Calculated properties

LAK predicts that Ag2PdO2 (Immm) has a volume of the conventional unit cell (Z = 2) of 146.7 Å³.
r2SCAN+rVV10 gives SrHfZrSnO6 (R3) a volume of the conventional unit cell (hexagonal axes) of 420.3 Å³ and a number of formula units Z of 3.
DFT-PBEsol predicts that CoNi3Cu3 (Cm) has a volume of the conventional unit cell of 151.5 Å³ and a number of atoms in the cell of 14.
r2SCAN+rVV10 gives RuO2(NO2)(NO3) (P-1) a volume of the conventional unit cell (20 atoms) of 260.2 Å³.